First-principles data

Within DFT (r2SCAN), the (112) surface of CuO (P42/mmc) (ending in CuO over CuO) is found to have a moment within spheres of topmost atoms (Cu) of 0.51 μB. cubic BeSe (110)/cubic Tm2O3 (110) was studied in r2SCAN+rVV10, where its work of separation equals 1.92 J/m², its shortest distance across equals 1.54 Å and its interface dipole equals 2.96 eV.